Crystal; Symmetry; Case; Theory; Result
ordered Cd₀.₅Zn₀.₅Te; P-4m2; -; r²SCAN+rVV10; "mean on site force constant (Cd) 83 N/m; mean on site force constant (Zn) 79 N/m; mean on site force constant (Te) 115 N/m"
CsO₇P₂Y(010) slab; P2₁/c; O termination above O; r2SCAN meta-GGA; outer atoms move out from slab middle (O) 0.11 Å
Ag₃F₃O₃W; R3; negative charge carriers (e⁻); HSE06 with spin–orbit coupling; "highest power factor over relaxation time (300 K) 3.8 ×10¹⁰ W/(m K² s); highest power factor over relaxation time (600 K) 10 ×10¹⁰ W/(m K² s); highest power factor over relaxation time (900 K) 19 ×10¹⁰ W/(m K² s)"
Al₄IrPd₃; R3; -; r2SCAN meta-GGA; mean interband ε2 from 800 to 2500 nm 23
Br₈CsNa₂W; P-1; -; r²SCAN+U+rVV10; "sizes of spin moments (with spin-orbit coupling, W) 0.76 μB; net spin moment (with spin-orbit coupling) 0.97 μB per formula unit"
ordered Hg₀.₂₅Cd₀.₇₅S; P-43m; holes in the valence band; HSE06 with spin–orbit coupling; "highest power factor over relaxation time (300 K) 15 ×10¹⁰ W/(m K² s); highest power factor over relaxation time (600 K) 43 ×10¹⁰ W/(m K² s); highest power factor over relaxation time (900 K) 77 ×10¹⁰ W/(m K² s)"
C₄Si₃Ti(010) slab; Cm; 4.7 Å thick film; DFT (PBEsol); surface energy 2.44 J/m2
WC-type SeZr; P-6m2; -; LAK; volume 20.9 Å³/atom